First-principles data

r2SCAN+rVV10 run on Bi2Sn3As6 [R3m] finished: energy above the ground-state hull = 50 meV atom⁻¹, crystal binding energy relative to isolated atoms = 3.10 eV per atom, N(E_F) = 0.18 per eV per atom, band value of the electronic specific heat coefficient = 4.5 mJ/(mol K²), density = 7.41 g/cm³, SOC-corrected formation energy = 0.001 eV per atom